First-principles data

FeO6Y3 in Cmc2_1, #36, at 300 K; r2SCAN+U; upper cut-off frequency enclosing 50% of the integrated spectral thermal conductivity κ(ω): 67 cm-1; upper cut-off frequency enclosing 90% of the integrated spectral thermal conductivity κ(ω): 169 cm-1
IrO6TaZn in P4_2nm, #102, at 600 K; r²SCAN; upper cut-off frequency enclosing 50% of the integrated spectral thermal conductivity κ(ω): 60 cm-1; upper cut-off frequency enclosing 90% of the integrated spectral thermal conductivity κ(ω): 196 cm-1